Calculated properties

compound  space group  system  functional  surface energy [J/m2]
MgSnSb2  I-42d  (001) surface, ending in half a plane of Sb over MgSn  r2SCAN+rVV10  0.66
(001)-oriented tetragonal VRu3Si2 surface  P4/nmm  -  r²SCAN  1.84
Y3Co2Zn  P4/mmm  (110) surface, 4.7 Å film  PBEsol+SOC  1.14
(21-30)-oriented C14 Laves phase NbFe2 surface  P63/mmc  -  r²SCAN  2.79